Computed values

- Sc2IrO6 in P42/mnm: hybrid DFT (HSE06) calculated energy band gap 1.52 eV
- SnGe in F-43m: DFT (r2SCAN) calculated energy band gap 0.00 eV
- Ba0.5Sr1.5CuO3 in Immm, randomly mixed alloy: DFT (r2SCAN) atomic volume 15.1 Å³/atom
- WGaSi in P4/nmm: DFT (r2SCAN) net magnetization 0.00 μ_B/atom
- La3Cu3Bi4 in I-43d, La on Cu's site, in the growth that favours it most: r²SCAN+rVV10 with HSE06 band edges (remark: further charges may be stable) defect formation energy ΔHD,q (q = +2, EF = EV) 4.64 eV
- DyFe6GaGe5 in P-6m2, double counting: fixed, bands: r2scan, kelvin: 600: r²SCAN+DMFT at 600 K with a fixed double counting (remark: 4f levels left out) magnetic-ion character at the poorer band edge in DMFT, set to 0 if gapless or if a wide band determines the gap 0.00 %
- CsRbSr2As2 in P4mm: r²SCAN+rVV10 ΔE_hull 16 meV atom⁻¹, cohesive energy 2.93 eV/atom, ρ 3.79 g/cm3
- Ba2MnO4 in Pnma: r²SCAN+U maximum integrated spin magnetization within an atomic sphere 2.30 μB, stabilization energy of the best altermagnetic state over the best competing magnetic state -5.2 meV per magnetic atom
- NiCo2F6 in P42/mnm, T = 300 K: r²SCAN+U median MFP of heat-carrying phonons 22 nm, κ-weighted median phonon speed 3.0 km/s, median lifetime of heat-carrying phonons 6.6 ps
- Ca5Mn4O9 in Cm, T = 300 K: r²SCAN+U a-axis lattice thermal conductivity 3.4 W/(m K), LTC along the b-axis 4.0 W/(m K), lattice thermal conductivity along the c axis 2.9 W/(m K)
- SrLa2Ga4 in Immm: DFT (r2SCAN) elastic stiffness C44 23.3 GPa, elastic stiffness C55 23.9 GPa, elastic stiffness C66 40.7 GPa
- SrCaPd2Ga2 in P-3m1: DFT (r2SCAN) (remark: metallic, and in good metals electrons carry most of the heat) Pugh ratio (K/G) 3.68, P-wave velocity VP 3.54 km/s, transverse elastic wave velocity vt 1.58 km/s, vm 1.79 km/s, Debye temperature θD 187 K, minimum lattice thermal conductivity 0.46 W/(m K)
- Ag5AuTe4 in C2/m: r²SCAN+rVV10 PDOS(EF) of silver 4d orbitals per eV per atom of Ag 0.095, PDOS(EF) of gold 5d orbitals per eV per atom of Au 0.045, PDOS(EF) of tellurium 5s orbitals per eV per atom of Te 0.016, PDOS(EF) of tellurium 5p orbitals per eV per atom of Te 0.57
- CaMg2S3 in C2/m: WC atomic volume 19.3 Å³/atom
- amorphous (SiO2)0.701(Li2O)0.195(Al2O3)0.104: r²SCAN+rVV10 (remark: a learned potential made the glass) k_min(300 K) in the Cahill-Pohl model 1.1 W/(m K), Cahill-Pohl minimum thermal conductivity at high temperature 1.3 W/(m K), longitudinal wave velocity 5.86 km/s, shear sound velocity 3.53 km/s
- Na2TeI6 in P-31m: DFT-LDA lowest zone-center optical phonon frequency (negative if imaginary) 13.59 1/cm